The point defect Mg(Sc) in trigonal AgScS₂ (P-3m1, trigonal) (in the growth environment that most promotes this defect) was studied in r2SCAN with HSE06 band edges, where its formation energy with Fermi level in mid gap equals 0.21 eV. Within r2SCAN meta-GGA, Ba10Bi7Sb3O30 (P-1) is found to have an energy above hull of 2 meV/atom, a cohesive energy of 4.72 eV/atom, a density of 7.61 g/cm³ and a formation energy with spin-orbit coupling of -2.065 eV/atom. Within BEEF-vdW, hexagonal Sc₂N (P6₃mc, hexagonal) is found to have a formation energy of -1.2 eV/atom. Within HSE06+D3, monoclinic HfS₃ (P2₁/m, monoclinic) (+3% [010] uniaxial strain) is found to have a longest distance from Hf to its first shell of neighbours of 2.689 Å and a mean transverse strain of -0.694 %. PaOI (R-3m) was studied in r2SCAN+rVV10, where its net magnetic moment equals 0.0 μB/atom. rhombohedral Li₂CaPuO₆ (R-3, rhombohedral) was studied in r2SCAN meta-GGA, where its energy above hull equals 134 meV/atom, its cohesive energy equals 4.90 eV/atom, its density equals 5.17 g/cm³ and its formation energy with spin-orbit coupling equals -2.430 eV/atom. hexagonal ZrPdZn (P6₃/mmc, hexagonal) was studied in r2SCAN meta-GGA, where its reflectance (450 nm) equals 59 %, its reflectance (550 nm) equals 59 %, its reflectance (633 nm) equals 56 % and its reflectance (650 nm) equals 56 %. monoclinic Bi₃InS₆ (P2₁/m, monoclinic) was studied in r2SCAN+rVV10, where its volume equals 25 Å³/atom. Within r2SCAN+rVV10, BiSn4Te5 (I4/m) is found to have an interband ε2 (0.5 eV) of 59, an interband ε2 (0.75 eV) of 33, an interband ε2 (1 eV) of 38, an interband ε2 (1.25 eV) of 44, an interband ε2 (1.5 eV) of 74 and an interband ε2 (2 eV) of 33. Ga2AlTe3 (C2/m) was studied in r2SCAN+rVV10 and r2SCAN, where its hole Frohlich coupling equals 0.480, its hole polaron binding equals 12 meV, its hole polaron mass equals 0.56 m_e and its mean longitudinal polar phonon equals 25 meV. Within r2SCAN+rVV10, Sc4MgSb5 (Immm) is found to have a mean Bader charge (Sc) of 1.58 e, a mean Bader charge (Mg) of 1.61 e and a mean Bader charge (Sb) of -1.59 e. hexagonal CaAuB (P-6m2, hexagonal) was studied in rVV10, where its formation energy equals -0.1 eV/atom. Within r2SCAN + SOC, tetragonal NiIrPt₆ (I4/mmm, tetragonal) is found to have a spin magnetisation of 0.26 T. Within r2SCAN meta-GGA, V4MoCr3 (Pmmm) is found to have a plasma frequency of 5.44 eV, a rms Fermi velocity of 3.84 ×10⁵ m/s, a resistivity times mean free path of 7.30 ×10⁻¹⁶ Ω m², a lowest plasma frequency of 4.29 eV, a highest plasma frequency of 6.46 eV and a resistivity times mean free path along best axis of 5.15 ×10⁻¹⁶ Ω m². rhombohedral Hg₉(AsO₄)₄ (R3c, rhombohedral) was studied in r2SCAN meta-GGA, where its electron density of states mass equals 1.8 m_e, its effective density of conduction states at 300 K equals 6.2e+19 per cm³, its distance to the next conduction band equals 0.36 eV, its hole mass equals 9.6 m_e, its hole density of states mass equals 15 m_e and its effective density of valence states at 300 K equals 1.4e+21 per cm³. tetragonal Ti₅Pt₄Au (P4/mmm, tetragonal) was studied in r2SCAN meta-GGA, where its mean Bader basin volume (Ti) equals 10.0 Å³, its mean Bader basin volume (Pt) equals 21.1 Å³ and its mean Bader basin volume (Au) equals 21.8 Å³. rhombohedral Ag₆SbBr₁₂ (R-3, rhombohedral) was studied in r2SCAN+rVV10, where its states at Fermi level with spin-orbit coupling equals 0.37 per eV per atom. BaBiO2I (I4mm) was studied in DFT (PBEsol), where its lowest optical phonon at the zone centre (negative if imaginary) equals 54.45 cm⁻¹, its mean electronic relative permittivity equals 5.884, its long-wavelength refractive index (mean over directions) equals 2.426 and its birefringence (extraordinary less ordinary index) equals -0.275. Within r2SCAN + SOC, Rb6UMo4O18 (C2/c) is found to have a valence spin splitting of 0.00 meV, a valence spin splitting coefficient α of 0.00 eV Å, a conduction spin splitting of 0.00 meV and a conduction spin splitting coefficient α of 0.00 eV Å. 1L-Sb₂Te₂Se/1L-MoTe₂ was studied in HSE06 with r2SCAN's spin-orbit shift, where its calculated lower sheet's gap equals 1.37 eV and its calculated upper sheet's gap equals 0.762 eV. Within OFR2, tetragonal SrNiPtSn₂ (P4/nmm, tetragonal) is found to have a calculated band gap of 0.0 eV. rhombohedral ordered AlP₀.₂₅As₀.₅Sb₀.₂₅ (R3m, rhombohedral) (external pressure of 3 GPa) was studied in HSE06 hybrid DFT, where its calculated smallest direct gap equals 1.488 eV. Within r2SCAN+rVV10, LaYP2 (R-3m) is found to have a shear modulus of 55.0 GPa, a Young's modulus of 135 GPa, a Poisson ratio of 0.23, a density of 4.78 g/cm³, a hydrostatic bulk modulus of 84.1 GPa and a universal anisotropy index of 0.55. trigonal InSiSe₃ (P-31m, trigonal) was studied in HSE06 hybrid DFT, where its calculated least direct gap equals 2.11 eV.